We ran r2SCAN+rVV10 shifted to the HSE06 gap on RbInPaCl6 (P-31c) and found that its n∞ is 1.71, its high-frequency relative permittivity is 2.93, its refractive index n (λ = 589 nm) is 1.74, its optical birefringence (λ → ∞) is 0.036, its Δn at 589 nm is 0.038 and its Abbe's number is 33.

When VAg2RbCl8 (P-1, No. 2) is calculated with r2SCAN+rVV10 shifted to the HSE06 gap, the n∞ is 3.56, the high-frequency relative permittivity is 12.7, the refractive index n (λ = 589 nm) is 1.84, the optical birefringence (λ → ∞) is 2.761, the Δn at 589 nm is 1.546 and the absorption threshold for vertical transitions at α = 1 μm⁻¹ is 0.71 eV.

When CoV3(PO4)6 (P1) is calculated with r2SCAN+U shifted to the HSE06 gap, the n∞ is 2.19, the high-frequency relative permittivity is 4.80, the refractive index n (λ = 589 nm) is 2.50, the optical birefringence (λ → ∞) is 0.065, the Δn at 589 nm is 0.078 and the absorption threshold for vertical transitions at α = 1 μm⁻¹ is 2.55 eV.

We ran r2SCAN shifted to the HSE06 gap on Cs2GeW3O12 (C2, No. 5) and found that its n∞ is 2.08, its high-frequency relative permittivity is 4.33, its refractive index n (λ = 589 nm) is 2.15, its optical birefringence (λ → ∞) is 0.079, its Δn at 589 nm is 0.088 and its Abbe's number is 23.